First-principles data

Formula; Space group; Method; Result
Li2ZnSnS3Se; P1; DFT (PBEsol); average electron effective mass 0.32 m0
AsBa4Se3; I4/mmm, #139; HSE06 hybrid DFT; theoretical E_gap 0.0 eV